First-principles data

Formula	Space group	Theory	Result
MgBe₄O₅ (magnesium beryllium oxide)	#160	r2SCAN	theoretical density 3.08 g cm⁻³; formation energy ΔEcp relative to the most competing phases 147 meV per atom; energy of cohesion 5.94 eV per atom
Sc₂NS	#166	r2SCAN	theoretical density 3.94 g cm⁻³; formation energy ΔEcp relative to the most competing phases 43 meV per atom; energy of cohesion 6.05 eV per atom
CaAs₂P	#2	r2SCAN+rVV10	theoretical density 4.17 g cm⁻³; formation energy ΔEcp relative to the most competing phases 27 meV per atom; electronic density of states at the Fermi level N(EF) 0.03 per eV per atom
Bi₃O₂Se₃	#139	r2SCAN+rVV10	theoretical density 8.24 g cm⁻³